Q: What does r2SCAN+rVV10 give for tetragonal NpRb₄Se₅ [I4]?
A: The calculated VBM–CBM gap is 0.00 eV.

Q: What does DFT-r2SCAN give for the (100) surface of PrZnGa3 [I-4m2]?
A: The surface energy γ is 0.93 J/m2.

Q: What does r2SCAN+U+rVV10 give for triclinic Cl₈Cu₂KMn [P-1]?
A: The me* (11° from [1−10]) is 1.4 mₑ, the me* (8° from [11−1]) is 4.7 mₑ and the me* (13° from [111]) is 26 mₑ.

Q: What does DFT-r2SCAN give for trigonal AuGe₂Pd [P-3m1]?
A: The C_abs/V of a small sphere in water (400–700 nm) is 17 μm²/μm³ and the C_abs/V of a small sphere in water (700–1350 nm) is 3.5 μm²/μm³.